Simulation summary

r2SCAN gives the Sr-Mg-Al compound SrMg₅Al₂ (space group Immm) a d_NN(Mg–Al) of 2.79 Å and a d_NN(Sr–Al) of 3.42 Å.
HSE06 gives Cs₂LaPuO₆ (cesium lanthanum plutonium oxide) (space group Fm-3m) a calculated smallest valence-to-conduction band separation at the same k-point of 3.06 eV.
HSE06 predicts that B₃AsSe₂ (space group R3m) has a calculated smallest valence-to-conduction band separation at the same k-point of 2.97 eV.
r2SCAN+rVV10 shifted to the HSE06 gap predicts that Cu₂PdF₈ (copper palladium fluoride) (space group C2/m) has a direct absorption onset at α = 1 μm⁻¹ of 2.99 eV, a calculated onset energy in excess of the band gap E_g of 0.03 eV, a direct absorption onset at α = 10 μm⁻¹ of 3.04 eV, an absorption coefficient at 589 nm from direct transitions of 0.00 per μm and an ideal PCE at 0.5 μm absorber thickness (direct transitions only) of 4.6 %.
r2SCAN+SOC gives conduction electrons in KLiYF₅ (potassium lithium yttrium fluoride) (space group P2₁/c) a max. power factor/τ (T = 300 K) of 3.3 ×10¹⁰ W/(m K² s), a max. power factor/τ (T = 600 K) of 9.4 ×10¹⁰ W/(m K² s) and a max. power factor/τ (T = 900 K) of 15 ×10¹⁰ W/(m K² s).
r2SCAN+rVV10 gives LaY₆Te₈ (lanthanum yttrium telluride) (space group Fm-3m) a free-carrier plasma frequency of 3.85 eV, an RMS Fermi velocity of 6.32 ×10⁵ m/s and a product of electrical resistivity ρ and carrier mean free path λ of 22.2 ×10⁻¹⁶ Ω m².
r2SCAN+SOC gives the Ni-Rh-Pt compound NiRh₉Pt₂ (space group P4/mmm) a spin-only magnetisation of 0.25 T.
r2SCAN predicts that a neutral Mn vacancy in La21Mn8C12Bi7 (space group Fm-3m) (Mn-rich) has an unrelaxed defect formation energy of 3.01 eV and a net magnetic moment change Δμ of 3.3 Bohr magnetons.
r2SCAN+rVV10 predicts that K₃Sm₃ThSe₈ (potassium samarium thorium selenide) (space group R-3m) has a m_e* (∥ ab) of 0.64 mₑ and an electron effective mass m_e* along the c direction of 0.90 mₑ.
r2SCAN+rVV10 predicts that the Ti₂AlC(0001) (P6₃/mmc)/CdS(111)A (F-43m) interface has a shortest film–substrate distance of 2.45 Å and an interface dipole barrier of 1.15 eV.
PBEsol gives Mg₂FeH₆ (magnesium iron hydride) (space group Fm-3m) (sheared by +4.5% between the [110] and [001] axes) a strain energy E_s of 2.868 meV atom⁻¹ and a σ_shear of 2.882 GPa.
vdW-DF3-opt2 predicts that TaNi₂Si₃ (tantalum nickel silicide) (space group P-4m2) has an average DOS within approximately ±0.2 eV of the Fermi level of 0.489 states/eV per atom.